Simulation summary

crystal, symmetry, functional, remark, net moment [μB/formula unit]
La₂UN₃, "Immm, #71", r2SCAN meta-GGA, -, 0.00
CoGaAl, F-43m, r2SCAN meta-GGA, -, 0.00
CsBiHgSe₃, "Cmcm, #63", r2SCAN+rVV10, -, 0.00
VW3S4Te4, P3m1, DFT-LDA, -, 0.48
Ba5Zr2P3, Imma, r2SCAN meta-GGA, the magnetic order is undecided, 0.00
FePd₂Cu, "I4/mmm, #139", HSE06 hybrid DFT, "doubtful: the cells may be in different spin or electronic states, so their differences needn't come from the stated change", 4.10
Nd3Te4, I-43d, vdW-DF3-opt2, 4f moments left out, 0.00
Ge₂Sb₂Te₂Se₃, "P3m1, #156", vdW-DF3-opt2, -, 0.00